formula, symmetry, theory, remark, result
Tl2BiTe, I4/mcm, r2SCAN meta-GGA, -, unit-cell volume 1048 Å³; number of formula units Z 8; volume per atom 32.74 Å³
In2SnPb, F222, MACE-MPA-0 (machine-learned potential), -, unit-cell volume 459.2 Å³; number of atoms in the cell 16; volume per atom 28.70 Å³
beta-PbO, -, rev-vdW-DF2, -, unit-cell volume 158.9 Å³; number of formula units Z 4
Zr5Al2C3, R-3m, r²SCAN+D3(BJ)-ATM, -, unit-cell volume (hexagonal axes) 492.7 Å³; number of formula units Z 3
Ga8P4As3Sb, P3m1, HISS+SOC, -, unit-cell volume 349.7 Å³; number of formula units Z 1
Ga4SiGeS2, I-4, vdW-DF2, -, unit-cell volume 403.8 Å³; number of formula units Z 2
Fe4Pt3Pd, C2/m, r2SCAN meta-GGA, -, unit-cell volume 221.9 Å³; number of atoms in the cell 16
CaScPt2Al, I-4m2, PET-OMAD-S (machine-learned potential), -, unit-cell volume (10 atoms) 200.0 Å³; volume per atom 20.00 Å³
AlIn2N2P, I-4m2, r2SCAN meta-GGA, -, unit-cell volume (12 atoms) 194.9 Å³
Pd3Ir3GeSi2, P-6, rSCAN, -, unit-cell volume 130.2 Å³; number of formula units Z 1
ZrCu2, Cmcm, MACE-MPA-0 (machine-learned potential), -, unit-cell volume 189.8 Å³; number of formula units Z 4
RbLiH2Br4, I222, HSE06 hybrid DFT, -, unit-cell volume 456.0 Å³; number of atoms in the cell 16
FeNi2, I4/mmm, CHGNet 0.3.0 (machine-learned potential), -, unit-cell volume (6 atoms) 65.17 Å³
InAl3As4, P-43m, r2SCAN meta-GGA, -, unit-cell volume 192.8 Å³; number of atoms in the cell 8
Ti2VPd8, C2/m, SevenNet-0 (machine-learned potential), doubtful: it relaxed to a cell whose proportions differ from the given one's by over 8%, unit-cell volume 335.2 Å³; number of atoms in the cell 22
Mn4Fe3Al, Pmmm, r2SCAN meta-GGA, -, unit-cell volume (8 atoms) 103.0 Å³
β-Ag3VO4, -, HSE06 hybrid DFT, -, unit-cell volume 248.8 Å³; number of formula units Z 2
AlB2-type HfB2, P6/mmm, PET-OMat-S (machine-learned potential), -, unit-cell volume 29.86 Å³; number of formula units Z 1
In, I4/mmm, r2SCAN meta-GGA, -, unit-cell volume (2 atoms) 52.54 Å³; volume per atom 26.27 Å³
cubic BP, -, PET-MAD-S 1.6 (machine-learned potential), -, unit-cell volume 93.58 Å³; number of formula units Z 4; volume per atom 11.70 Å³
Ac3AsS5Cl2, Cc, r²SCAN+rVV10, -, unit-cell volume (Z = 4) 1193 Å³; volume per atom 27.11 Å³
Ga8P5As3, Pm, PET-OMat-S (machine-learned potential), -, unit-cell volume 350.9 Å³; number of atoms in the cell 16; volume per atom 21.93 Å³
HfNiGe, Pnma, r2SCAN meta-GGA, -, unit-cell volume (12 atoms) 180.9 Å³; volume per atom 15.07 Å³
Mn2FeCo, P4/mmm, r2SCAN meta-GGA, -, unit-cell volume 50.12 Å³; number of formula units Z 1